DFT results

Formula, Space group, Case, Theory, Remark, Result
tetragonal Cd2GeTe4, "I-4, No. 82", -, vdW-DF3-opt2, -, ΔHf -0.21 eV per atom
monoclinic BaSrAg, "C2/m, No. 12", -, r²SCAN, -, ΔHf -0.16 eV per atom
cubic TaZn3, "Pm-3m, No. 221", -, r²SCAN, -, bulk modulus K 146 GPa
monoclinic YGaI4, "C2/m, No. 12", -, r2SCAN+rVV10 shifted to the HSE06 gap, -, refractive index at 589 nm normal to the bc plane 2.29; real part of the refractive index for E ∥ b at 589 nm 2.41; refractive index nc at 589 nm 2.58
orthorhombic ferric oxychloride, "Pmmn, No. 59", -, RPBE, it relaxed far from the starting structure; in its own antiferromagnetic order, net spin moment 0.00 μB/atom
(110) monoclinic strontium diphosphate surface, "C2/m, No. 12", 5.7 Å thick layer, vdW-DF-C09, -, surface ionization potential (IP) 4.99 eV
monoclinic Ba4GeSI2, "P2/m, No. 10", -, r2SCAN+rVV10, -, abs(CQ) for S 2.46 MHz; highest NQR transition frequency for S 1.25 MHz
tetragonal Co3CuAl2, "P4mm, No. 99", -, LDA, -, average DOS within approximately ±0.4 eV of the Fermi level 0.871 states/eV per atom; spin polarization near EF -33.11 %; maximum site-projected spin moment 1.300 μ_B
monoclinic AgPd(BF4)2, "C2/m, No. 12", -, r²SCAN, -, me* (DOS) 16 m_e; conduction-band effective DOS at 300 K 1.6e+21 cm⁻³; gap to the next-higher conduction band in the same spin channel 1.24 eV; separation between Ec↑ and Ec↓ 1.11 eV; mh* (DOS) 28 m_e; effective density of states at the valence band edge at 300 K 3.7e+21 cm⁻³
rhombohedral Mg2AgZn3, "R-3m, No. 166", -, r²SCAN, -, plasma frequency 6.47 eV; root mean square (RMS) electron velocity on the Fermi surface 10.6 ×10⁵ m/s; interconnect figure of merit ρλ 13.2 ×10⁻¹⁶ Ω m²; smallest intraband plasma frequency 6.33 eV; max. plasma freq. 6.54 eV; ρλ product along the best axis 12.9 ×10⁻¹⁶ Ω m²
rhombohedral K2Na5, "R-3m, No. 166", -, r²SCAN, -, D_calc 0.95 g cm⁻³; energy relative to competing phases 8 meV atom⁻¹; cohesive energy 1.01 eV per atom; N(EF) 0.55 per eV per atom
triclinic C32H34N2O2S2, "P-1, No. 2", -, HSE06+D3(BJ), doubtful: the cell isn't fully relaxed, computed band-gap energy 1.33 eV
rock-salt SnSe, Fm-3m, -, r2SCAN+rVV10, -, absorption cross section per unit volume of a small sphere in water from 400 to 700 nm 8.3 μm²/μm³; absorption cross section per unit volume of a small sphere in water from 700 to 1350 nm 2.1 μm²/μm³
(111) cubic LiMgIrAl surface, "F-43m, No. 216", -, r²SCAN, -, E_surf 1.09 J/m²
V5As3, I4/mcm, -, r²SCAN, -, As–As nearest-neighbor distance 2.45 angstrom; V–V nearest-neighbor distance 2.45 angstrom; nearest-neighbour V–As distance 2.51 angstrom
P2Se5, P21/c, on the r2SCAN+rVV10 structure, HSE06 with spin-orbit coupling, -, "computed smallest direct band-gap energy Eg,dir 1.97 eV"
cubic Sr2HoReO6, "Fm-3m, No. 225", -, r²SCAN, -, imaginary part of the dielectric constant due to interband transitions at 3 eV 0.01; imaginary part of the dielectric constant due to interband transitions at 5 eV 4.9
NaInSe2, R-3m, (10-14) surface, r²SCAN, -, surface ionization potential (IP) 5.42 eV
SrTl(110) on top of LiB3O5(100), -, -, r2SCAN+rVV10 with HSE06 band edges, this method failed a lab check: a barrier's change between two metals on one substrate, Schottky barrier to the conduction band 2.67 eV; Schottky barrier to the valence band 5.75 eV
orthorhombic Pr2GaSbO7, "Imma, No. 74", -, r²SCAN, -, "hole effective mass along a 2.5 m_e; hole effective mass along b 3.2 m_e; m*h,∥c 6.7 m_e"
triclinic MoBr2Cl3, "P-1, No. 2", -, r2SCAN+U+rVV10, -, nearest-neighbour Mo–Cl distance 2.27 angstrom; nearest-neighbour Mo–Br distance 2.42 angstrom
NiTaO4, I41md, -, r2SCAN+U, -, in-plane electron effective mass m*ab 5.3 m_e; me*[001] 5.7 m_e
tetragonal BaLa3Mn4O12, "I4/mmm, No. 139", -, r²SCAN, -, maximum local magnetic moment 3.17 μ_B; magnetic polarization J 0.74 T; abs(P(EF)) 100 %; energy by which FM order is favored over the best competing order 89 meV per magnetic atom
Ca3Ga2N4, C2/c, "Ga on N's site, site 8f at 0.12 0.33 0.02, in the growth that favours it most", r2SCAN with HSE06 band edges, further charges may be stable, energy of formation for net charge +2 with the electron chemical potential at the VBM 2.36 eV; energy of formation for net charge +1 with the electron chemical potential at the VBM 3.20 eV; energy of formation for net charge 0 with the electron chemical potential at the VBM 4.45 eV; energy of formation for net charge -1 with the electron chemical potential at the VBM 6.22 eV